orthorhombic barium metaniobate (space group Pbam) by r²SCAN => cell volume V (Z = 2) 250.2 Å³
BaPtSn3 (space group I4mm) by HSE12s => unit cell volume 268.5 Å³, number of atoms in the cell 10
tetragonal BGaSb₂ (space group P4̄m2) by PBEsol => volume of the unit cell (4 atoms) 90.96 Å³, volume per atom 22.74 Å³
bismoclite (bismuth chloride oxide) by LDA => volume of the unit cell (Z = 2) 106.1 Å³, volume per atom 17.68 Å³